With HSE, we obtain for TlBiS2 (thallium bismuth disulfide) (P2_1/c) a net moment of 0.00 μB/atom.

With r²SCAN, we obtain for NiTiScSi2 (C2/m) an absorption of a small sphere in water (400 to 700 nm) of 15 μm²/μm³ and an absorption of a small sphere in water (700 to 1350 nm) of 5.8 μm²/μm³.